r2SCAN+rVV10 predicts that barium sulfide (BaS) in Cmcm has a net moment of 0.00 μB/formula unit. r2SCAN meta-GGA gives Mg4Ti3N4 in P-3m1 a net moment of 0.00 μB/formula unit. HSE06 hybrid DFT predicts that K2MoO4 in C2/m has a net moment of 0.00 μB/formula unit. BLYP predicts that triiron silicide (Fe3Si) in Fm-3m has a net moment of 4.96 μB/formula unit. r2SCAN0 gives Fe4O5 in Cmcm a net moment of 4.58 μB/formula unit. r2SCAN meta-GGA predicts that Rb2GdYO4 in P-3m1 has a net moment of 0.00 μB/formula unit. r2SCAN+U predicts that LiPuVF6 in P-31c has a net moment of 8.00 μB/formula unit. r2SCAN meta-GGA gives CsLiMgH4 in P21/m a net moment of 0.00 μB/formula unit. r2SCAN meta-GGA predicts that Sr2NiCoN2 in P4_2/mnm has a net moment of 0.97 μB/formula unit. r2SCAN meta-GGA predicts that PtCoNi6 in Pmm2 (remark: another spin order may be lower) has a net moment of 6.63 μB/formula unit. PBE0 gives Cu2MnSiSSe3 in Cm (remark: another spin order may be lower) a net moment of 5.00 μB/formula unit. r2SCAN meta-GGA predicts that TiPdCu2 in Pmmn has a net moment of 0.00 μB/formula unit.